- ordered Zn0.5Cd0.5GeP1.5As0.5 (P1): DFT (r2SCAN) cell volume V 174.4 Å³, number of atoms in the cell 8, volume per atom 21.80 Å³
- Mn8TaHf3 (P1): DFT (r2SCAN) cell volume V (12 atoms) 185.5 Å³
- TiLu3O (Pm-3m): DFT (PBEsol) cell volume V (Z = 1) 97.21 Å³, volume per atom 19.44 Å³
- farringtonite Mg3P2O8: RPBE cell volume V 343.2 Å³, number of formula units Z 2
- MoTaCN (P3m1): DFT (r2SCAN) cell volume V (4 atoms) 42.88 Å³
- BAl3N4 (Pmm2): DFT (PBE) cell volume V 75.30 Å³, number of formula units Z 1
- Al3Cu2 (C2/m): EAM (force field) cell volume V (10 atoms) 149.2 Å³, volume per atom 14.92 Å³
- SiC2N4 (Pn-3m): DFT (r2SCAN) cell volume V (Z = 2) 292.9 Å³
- Mo4GaSiC2 (P-6m2): PET-MAD-S 1.6 (machine-learned potential) cell volume V 104.5 Å³, number of formula units Z 1
- NbTaCl6Br2 (C2): HSE06+D3 cell volume V 542.1 Å³, number of formula units Z 2
- delta-AuSn (P63/mmc): B3LYP cell volume V 99.68 Å³, number of formula units Z 2
- BiInNa2Cl6 (R3): PET-OMat-S (machine-learned potential) cell volume V (hexagonal axes) 914.4 Å³, number of formula units Z 3
- CrBr2Cl (P1): r²SCAN+rVV10 cell volume V (8 atoms) 201.5 Å³
- Zn4SeTe3 (P3m1): DFT (PBE) cell volume V 224.4 Å³, number of formula units Z 1
- InSbO4 (F-43m): rSCAN cell volume V 703.0 Å³, number of atoms in the cell 24
- ScYS2 (R-3m): DFT (r2SCAN) cell volume V (hexagonal axes, 12 atoms) 232.7 Å³
- NbSiO4 (Pmmn): hybrid DFT (HSE06) cell volume V (Z = 4) 277.2 Å³
- ordered SiSe1.5S0.5 (C2): PET-OMAD-S (machine-learned potential) cell volume V (12 atoms) 293.8 Å³
- ZrPd2Al (Immm): DFT (PBEsol) cell volume V (8 atoms) 130.2 Å³
- In5NiTi (P4/mmm): BEEF-vdW cell volume V (7 atoms) 150.7 Å³, volume per atom 21.52 Å³
- Zn6SeTe5 (R3): DFT (LDA) cell volume V (hexagonal axes) 948.9 Å³, number of formula units Z 3
- PdAuCa2 (P4/mmm): hybrid DFT (HSE06) cell volume V 93.10 Å³, number of atoms in the cell 4
- BiCuBaTe3 (P2_1/m): hybrid DFT (HSE06) cell volume V (Z = 2) 406.5 Å³
- BiS2 (C2/m): r²SCAN+rVV10 cell volume V (12 atoms) 289.1 Å³